First-principles data

| Compound | Space group | System | Theory | WF [eV] |
|---|---|---|---|---|
| CaYPd4In2(0001) slab | P-6m2 | Ca termination above Pd | r2SCAN | 2.55 |
| ScIrGe(201) slab | Pnma | - | r2SCAN | 3.95 |
| HfRu2Ge(110) slab | Fm-3m | 6.6 Å thick film | PBEsol | 4.34 |
| SrCo2Ge2 | I4/mmm | (103) surface, ending in Co over Ge | r2SCAN | 3.63 |